| formula | heat capacity [k_B per atom], measured |
|---|---|
| I (293 K) | 3.5 |